Simulation summary

B2 iron monosilicide, free carriers (electrons); r2SCAN + SOC (remark: The undoped crystal's own electrons and holes change the coefficient by 10 μV/K or more up to 10²¹ per cm³ at 300 K, up to 10²¹ at 600 K and up to 10²¹ at 900 K, and the second set's often at heavier doping and lower temperature too. Those values, of which some even have their sign reversed, hang on the overlap, and on giving electrons and holes the same relaxation time); Seebeck coefficient at 300 K and a carrier concentration of 1e+18 cm⁻³: 17 uV/K; Seebeck coefficient at 300 K and a carrier concentration of 1e+19 cm⁻³: 17 uV/K; Seebeck coefficient at 300 K and a carrier concentration of 1e+20 cm⁻³: 14 uV/K; Seebeck coefficient at 300 K and a carrier concentration of 1e+21 cm⁻³: -18 uV/K